Task: estimate the DFT-PBE result for HgZnSeTe [R3m, No. 160].
Answer: unit cell volume (hexagonal axes) 358.8 Å³, number of formula units Z 3 and volume per atom 29.90 Å³

Q: What does DFT (r2SCAN) give for Zr2AuZn2Al3 [Fmm2]?
A: The unit cell volume is 1090 Å³, the number of formula units Z is 8 and the volume per atom is 17.03 Å³.

Q: What does DFT-PBE give for ZrTi₃S₈ [C222, No. 21]?
A: The unit cell volume (24 atoms) is 512.0 Å³.

Q: What does DFT-PBEsol give for GaAl₂BSb₄ [R3m, No. 160]?
A: The unit cell volume (hexagonal axes, 24 atoms) is 627.2 Å³.

Q: What does hybrid DFT (HSE06) give for Cu₂InAlTe₄ [I4̄2m, No. 121]?
A: The unit cell volume is 464.7 Å³ and the number of atoms in the cell is 16.

Q: What does SevenNet-0 (machine-learned potential) give for ScMnCo₄ [F4̄3m, No. 216]?
A: The unit cell volume (24 atoms) is 309.3 Å³.

Q: What does DFT (r2SCAN) give for ω-tungsten diboride?
A: The unit cell volume is 109.6 Å³, the number of formula units Z is 4 and the volume per atom is 9.130 Å³.

Q: What does DFT (r2SCAN) give for SrWS₄ [I4₁/a, No. 88]?
A: The unit cell volume is 634.9 Å³ and the number of atoms in the cell is 24.

Task: estimate the DFT (r2SCAN) result for KB₃N₂H₁₂ [Cmcm, No. 63].
Answer: unit cell volume 716.4 Å³, number of formula units Z 4 and volume per atom 9.950 Å³

Task: estimate the DFT (r2SCAN) result for Y₃Ni₆N [Pmn2₁, No. 31].
Answer: unit cell volume (40 atoms) 614.0 Å³ and volume per atom 15.35 Å³

Q: What does DFT (r2SCAN) give for Mn3Co6Ge2As [I4/mmm]?
A: The unit cell volume is 277.4 Å³ and the number of formula units Z is 2.

Task: estimate the DFT (LDA) result for CaCu5-type lanthanum pentanickel (remark: doubtful).
Answer: unit cell volume (Z = 1) 79.32 Å³

Q: What does DFT (r2SCAN) give for MnIr₆Zn [P4/mmm, No. 123]?
A: The unit cell volume (8 atoms) is 111.8 Å³ and the volume per atom is 13.98 Å³.

Task: estimate the DFT-PBEsol result for B₄PN₃ [Cm, No. 8].
Answer: unit cell volume 116.3 Å³ and number of atoms in the cell 16

Task: estimate the HSE06+D3(BJ) result for Sc2GeS4 [R-3m].
Answer: unit cell volume (hexagonal axes, Z = 3) 450.7 Å³

Q: What does DFT-PBE give for zinc blende aluminum monophosphide?
A: The unit cell volume (Z = 4) is 166.9 Å³.

Task: estimate the DFT (LDA) result for Hf₄CN₃ [Cmmm, No. 65].
Answer: unit cell volume 181.6 Å³, number of atoms in the cell 16 and volume per atom 11.35 Å³

Q: What does PBEsol+D3(BJ) give for zinc germanium dinitride (ZnGeN₂) [P6̄m2, No. 187]?
A: The unit cell volume is 49.37 Å³ and the number of formula units Z is 1.

Task: estimate the Stillinger-Weber (force field) result for Cd5ZnSe2S2Te2 [Cm].
Answer: unit cell volume (Z = 2) 666.0 Å³

Task: estimate the rVV10 result for LuFeC₂ [P4/nmm, No. 129].
Answer: unit cell volume (8 atoms) 89.10 Å³

Q: What does SevenNet-l3i5 (machine-learned potential) give for CuAgBi₂O₄ [C2/m, No. 12]?
A: The unit cell volume (16 atoms) is 290.6 Å³ and the volume per atom is 18.16 Å³.

Q: What does DFT-PBEsol give for InGa3AsBi3 [Amm2]?
A: The unit cell volume is 492.5 Å³ and the number of atoms in the cell is 16.

Q: What does DFT (r2SCAN) give for Rb2Sn2O3 [Pmmn]?
A: The unit cell volume (Z = 2) is 326.1 Å³ and the volume per atom is 23.29 Å³.

Q: What does PET-OMat-S (machine-learned potential) give for diniobium pentoxide (Nb₂O₅) [Pmmn, No. 59]?
A: The unit cell volume is 205.8 Å³, the number of formula units Z is 2 and the volume per atom is 14.70 Å³.